DFT results

barium hexafluoronickelate(IV) (BaNiF6) (R-3m)
functional: r2SCAN+U
elastic stiffness C11: 95.8 GPa
elastic stiffness C12: 40.5 GPa
elastic stiffness C13: 31.2 GPa
elastic stiffness C33: 135 GPa
elastic stiffness C44: 16.8 GPa
elastic stiffness C14: 2.1 GPa

C4H10N16O8 (P-1)
functional: r2SCAN+rVV10
2p orbital population per C atom (occupied states): 2.0
occupied C 2p band center relative to the valence band maximum: -6.43 eV
1s orbital population per H atom (occupied states): 0.5
occupied H 1s band center relative to the valence band maximum: -7.94 eV
2p orbital population per O atom (occupied states): 4.4
occupied O 2p band center relative to the valence band maximum: -3.58 eV

SrMg3 (Fm-3m)
functional: r2SCAN meta-GGA
unscreened Drude plasma frequency ħω_p: 4.48 eV
lowest plasmon frequency: 9.95 eV
−ε1/ε2 at 633 nm: 0.57
fraction of incident sunlight absorbed by an opaque specimen: 32 %
light transmittance τv of a 10 nm layer: 25 %
mean ε2 over 800–2500 nm (interband only, no Drude term): 34

Ba3Fe2O5Br2 (I213)
functional: r2SCAN+U
linear pressure coefficient of Eg: 8.3 meV/GPa
calculated derivative of the band gap with respect to ln V: -0.56 eV
calculated direct-gap volume deformation potential aV: -0.59 eV
fractional change in magnetic moment per fractional change in volume: 0.14
bulk modulus of elasticity: 67.6 GPa

Sc7ZrN8 (Fm-3m)
functional: r2SCAN meta-GGA
modulus of elasticity in shear: 173 GPa
Young's modulus (Y): 411 GPa

Ca3SbBO3 (P63/mmc), O-on-Sb antisite defect, under the most favorable growth conditions for the defect
functional: r2SCAN with HSE06 band edges
ΔEf(q = +1) with the Fermi energy at the VBM: 2.03 eV
ΔEf(q = 0) with the Fermi energy at the VBM: 3.42 eV
ΔEf(q = -1) with the Fermi energy at the VBM: 5.64 eV
ΔEf(q = -2) with the Fermi energy at the VBM: 8.73 eV
ΔEf(q = -3) with the Fermi energy at the VBM: 12.42 eV

Sc2GeAt2 (R-3m), under biaxial strain of -3% in the (0001) plane
functional: r2SCAN+D3(BJ)
calculated bandgap: 0.00 eV

VNi3Ir (Cm)
functional: r2SCAN meta-GGA
modulus of elasticity in shear: 107 GPa
Young's modulus (Y): 280 GPa
Poisson ratio: 0.31
D_calc: 11.9 g/cm^3
bulk modulus of elasticity: 247 GPa
universal anisotropy index A^U: 0.95

SrSbS2F (P-1), Li on the Sr site, lattice site 2i, frac. coords [0.23, 0.48, 0.11]
functional: r2SCAN+rVV10 with HSE06 band edges
remark: further charges may be stable
ZPL position for electron capture by a center of charge 0: 1.36 eV
lattice relaxation energy for electron capture by the 0 charge state: 0.71 eV
mean phonon energy ħω for electron capture at q = 0: 24 meV
lower bound on the Huang–Rhys factor S for electron capture in charge state 0: 29.4
classical electron capture barrier for charge state 0: 0.15 eV
free-to-bound emission peak (radiative electron capture, initial q = 0): 0.65 eV

Ba2AgScO4 (P4/mmm)
functional: HSE06 hybrid DFT
calculated smallest valence-to-conduction band separation at the same k-point: 3.30 eV

Pd2PtCu (Cmmm)
functional: r2SCAN meta-GGA
density of states at the Fermi level: 0.97 per eV per atom

yttrium hexacyanocobaltate (YCo(CN)6) (P63/mmc), free carriers (electrons)
functional: r2SCAN with spin–orbit coupling
Seebeck coefficient at 300 K and a carrier concentration of 1e+18 cm⁻³: -533 uV/K
Seebeck coefficient at 300 K and a carrier concentration of 1e+19 cm⁻³: -336 uV/K
Seebeck coefficient at 300 K and a carrier concentration of 1e+20 cm⁻³: -154 uV/K

tetragonal ZnSnAs2(101) covered by bct In(101)
functional: r2SCAN+rVV10
remark: this method failed a lab check: work of separation
ideal work of separation (W_sep): 0.81 J/m^2

HfO2 (Pca21), Ti on Hf's site next to a vacancy of Hf
functional: PBE0
remark: Ti_Hf–v_Hf(+2) can rearrange into a lower defect; the host may rearrange around Ti_Hf–v_Hf(+2); Ti_Hf–v_Hf can rearrange into a lower defect; the host may rearrange around Ti_Hf(+2); v_Hf(0) can rearrange into a lower defect; the host may rearrange around v_Hf(0); v_Hf can rearrange into a lower defect
complex binding energy for Ti_Hf²⁺ + V_Hf⁰ ⇌ (Ti_Hf–V_Hf)²⁺ (positive = bound): 0.62 eV

Mg6AgIn (P-6m2)
functional: r2SCAN meta-GGA
interband imaginary permittivity ε″ at 3 eV: 5.7
interband imaginary permittivity ε″ at 5 eV: 0.99

MoMn2P12 (C2/c)
functional: r2SCAN meta-GGA
modulus of elasticity in shear: 131 GPa
Young's modulus (Y): 305 GPa
Poisson ratio: 0.16
D_calc: 4.42 g/cm^3
bulk modulus of elasticity: 149 GPa
universal anisotropy index A^U: 0.13

Y3HfGa12 (P4/mmm)
functional: r2SCAN meta-GGA
real part of the dielectric function at 633 nm: -12
absorptive part ε2 of the complex permittivity for 633 nm light: 30

ordered Cd0.125Zn0.875P2 (C2)
functional: r2SCAN+rVV10
modulus of elasticity in shear: 44 GPa
Young's modulus (Y): 112 GPa

Na2ZrGe2O7 (P-1), (1-10) surface, ending in O over O, from the bulk band edges
functional: r2SCAN meta-GGA
valence band maximum below the vacuum level: 6.44 eV

Zr2Rh4Ir2B (I4/mmm)
functional: r2SCAN meta-GGA
EFG asymmetry parameter η at the B site: 0.00
magnitude of e²qQ/h at the B site: 0.410 MHz
position of the highest-frequency peak in the boron NQR spectrum: 0.205 MHz

amorphous HfAl2O5, B on Al's site, mean over sites
functional: HSE06 hybrid DFT
remark: this method missed its lab check; a learned potential made the glass; only 1 of 6 sites gave a value
vertical CTL (-1 → 0) vs. VBM: 3.07 eV
unrelaxed charge transition level, energy below E_CBM, -1 → 0 in the -1 geometry: 2.67 eV

CuAl2-type AgIn2
functional: r2SCAN meta-GGA
phonon cutoff energy: 21 meV

Bi3B5O12 (Pnma), Bi vacancy, site 4c at 0.04 0.25 0.19, in the growth that favours it most
functional: r2SCAN+rVV10 with HSE06 band edges
formation energy for EF in the middle of the band gap: 1.53 eV

KIn2Br3 (I4/mmm)
functional: r2SCAN with spin–orbit coupling
r2SCAN-calculated gap including spin-orbit effects: 1.81 eV